Simulation summary

Ba$_{2}$CaAl$_{2}$Sb$_{4}$ (space group C2/m)
functional: r2SCAN shifted to the HSE06 gap + SOC
RI (λ = 589 nm, ⊥ ab plane): 3.58
b-axis refractive index at 589 nm: 3.83
real part of the refractive index for E ∥ a at 589 nm: 3.98

Ba$_{2}$AuSe (space group Cmcm)
functional: r2SCAN+rVV10
distance between nearest gold atoms: 3.05 Å
first-neighbor distance r(Ba–Se): 3.23 Å